Calculated properties

r2SCAN+rVV10 run on BiCrSe2 in R-3m finished: plasma frequency = 4.47 eV, rms Fermi velocity = 11.4 ×10⁵ m/s, resistivity times mean free path = 28.1 ×10⁻¹⁶ Ω m², lowest plasma frequency = 0.93 eV, highest plasma frequency = 5.44 eV, resistivity times mean free path along best axis = 19.1 ×10⁻¹⁶ Ω m²
r2SCAN meta-GGA run on Zr2TaAl2 in P4/mbm finished: plasma frequency = 2.61 eV, rms Fermi velocity = 2.63 ×10⁵ m/s, resistivity times mean free path = 20.4 ×10⁻¹⁶ Ω m², lowest plasma frequency = 2.48 eV, highest plasma frequency = 2.86 eV, resistivity times mean free path along best axis = 17.8 ×10⁻¹⁶ Ω m²
r2SCAN meta-GGA run on PrCo9Si4 in I4/mcm, #140 finished: plasma frequency = 2.27 eV, rms Fermi velocity = 2.58 ×10⁵ m/s, resistivity times mean free path = 28.9 ×10⁻¹⁶ Ω m², lowest plasma frequency = 2.23 eV, highest plasma frequency = 2.34 eV, resistivity times mean free path along best axis = 27.2 ×10⁻¹⁶ Ω m²
r2SCAN meta-GGA run on Mg2ZrIr in F-43m, #216 finished: plasma frequency = 2.89 eV, rms Fermi velocity = 2.03 ×10⁵ m/s, resistivity times mean free path = 14.6 ×10⁻¹⁶ Ω m², spin polarisation of current = -17 %
r2SCAN meta-GGA run on Ag3Bi in P63/mmc, #194 finished: plasma frequency = 5.13 eV, rms Fermi velocity = 8.58 ×10⁵ m/s, resistivity times mean free path = 17.1 ×10⁻¹⁶ Ω m², lowest plasma frequency = 5.04 eV, highest plasma frequency = 5.32 eV, resistivity times mean free path along best axis = 16.9 ×10⁻¹⁶ Ω m²
r2SCAN meta-GGA run on CsK4Pd3F12 in Im-3, #204 finished: plasma frequency = 0.35 eV, rms Fermi velocity = 0.38 ×10⁵ m/s, resistivity times mean free path = 163 ×10⁻¹⁶ Ω m², spin polarisation of current = -100 %
r2SCAN meta-GGA run on Ba4LaSn3O12 in Im-3m, #229 finished: plasma frequency = 1.07 eV, rms Fermi velocity = 1.20 ×10⁵ m/s, resistivity times mean free path = 53.1 ×10⁻¹⁶ Ω m², spin polarisation of current = -100 %
r2SCAN meta-GGA run on Ca2Ni3Ga4 in Fmmm finished: plasma frequency = 3.55 eV, rms Fermi velocity = 3.98 ×10⁵ m/s, resistivity times mean free path = 17.4 ×10⁻¹⁶ Ω m², lowest plasma frequency = 2.96 eV, highest plasma frequency = 4.46 eV, resistivity times mean free path along best axis = 12.9 ×10⁻¹⁶ Ω m²